ZrAuIn (space group F-43m) was studied in HSE06, where its lattice thermal conductivity in its best direction at 300 K by the Boltzmann equation in HSE06 equals 13.61 W/(m K) and its rise in the lattice thermal conductivity in HSE06 at 300 K with one isotope of each element equals 1.04 %.